DFT results

zirconium diphosphate (ZrP₂O₇) (space group Pnnm, orthorhombic), substitutional S on the O site, site 8h at 0.2 0.93 0.27, in the growth that favours it most | r²SCAN with HSE06 band edges (remark: further charges may be stable; The perfect crystal gains by a distortion that a defect or a carrier set off in another calculation, so it is probably unstable at 0 K, and these numbers are for the undistorted form) | formation energy ΔE_f with the Fermi level at the center of the bandgap: 0.23 eV
C₂₈H₁₆Cu₂FeN₁₂ (space group P1̄, triclinic), substitutional O on the N site, site 2i at 0.2 0.79 0.02, in equilibrium with the phases into which the crystal would decompose | r²SCAN+rVV10 with HSE06 band edges | formation energy ΔE_f with the Fermi level at the center of the bandgap: 1.88 eV
α-vanadia (space group Pmmn, orthorhombic), substitutional F on the O site, site 4e at 0.25 0.1 0.49, in the growth that favours it most | r²SCAN+rVV10 with HSE06 band edges | formation energy ΔE_f with the Fermi level at the center of the bandgap: -0.39 eV
Au₃NbTe₄ (space group P4̄3m, cubic), substitutional Mo on the Nb site, in the growth that favours it most | r²SCAN+rVV10 with HSE06 band edges | formation energy ΔE_f with the Fermi level at the center of the bandgap: 1.43 eV
M-YTaO4 (space group C2/c), Co on Ta's site, in the growth that favours it most | r²SCAN with HSE06 band edges | formation energy ΔE_f with the Fermi level at the center of the bandgap: 0.74 eV
zinc(II) oxide (ZnO), substitutional Pd on the Zn site, in the growth that favours it most | r²SCAN with HSE06 band edges | formation energy ΔE_f with the Fermi level at the center of the bandgap: 2.04 eV
Ga4As3P (space group P-43m), P on Ga's site, in the growth that favours it most | r²SCAN with HSE06 band edges | formation energy ΔE_f with the Fermi level at the center of the bandgap: 2.12 eV
rubidium tungstate (Rb₂WO₄) (space group C2/m, monoclinic), Rb interstitial, in the growth that favours it most | r²SCAN with HSE06 band edges (remark: further charges may be stable) | formation energy ΔE_f with the Fermi level at the center of the bandgap: 0.19 eV
Ta2O3(TeO3)2 (space group P21/c), interstitial O, in the growth that favours it most | r²SCAN with HSE06 band edges (remark: further charges may be stable) | formation energy ΔE_f with the Fermi level at the center of the bandgap: 2.10 eV
pseudowollastonite (calcium metasilicate) (space group C2/c, monoclinic), vacancy on the Ca sublattice, site 4a at 0 0 0, in the growth that favours it most | r²SCAN with HSE06 band edges (remark: further charges may be stable) | formation energy ΔE_f with the Fermi level at the center of the bandgap: 1.65 eV
MgZn₃O₄ (space group Cm, monoclinic), Mg interstitial, in the growth that favours it most | r²SCAN with HSE06 band edges (remark: further charges may be stable) | formation energy ΔE_f with the Fermi level at the center of the bandgap: 1.22 eV
antifluorite beryllium carbide, vacancy on the Be sublattice, in the growth that favours it most | r²SCAN with HSE06 band edges | formation energy ΔE_f with the Fermi level at the center of the bandgap: 0.80 eV
BaNiO₂ (space group Cmcm, orthorhombic), vacancy on the Ni sublattice, in the growth that favours it most | r²SCAN with HSE06 band edges (remark: further charges may be stable) | formation energy ΔE_f with the Fermi level at the center of the bandgap: -0.02 eV
ZrCuSiAs-type LaZnAsO, substitutional Se on the As site, in the growth that favours it most | r²SCAN with HSE06 band edges | formation energy ΔE_f with the Fermi level at the center of the bandgap: 0.39 eV
zinc pyroarsenate (Zn₂As₂O₇) (space group C2/c, monoclinic), vacancy on the Zn sublattice, site 8f at 0.18 0.31 0.71, in the growth that favours it most | r²SCAN with HSE06 band edges | formation energy ΔE_f with the Fermi level at the center of the bandgap: 3.29 eV
Mg3MoN4 (space group Pmn21), interstitial H, in the growth that favours it most | r²SCAN with HSE06 band edges | formation energy ΔE_f with the Fermi level at the center of the bandgap: 1.29 eV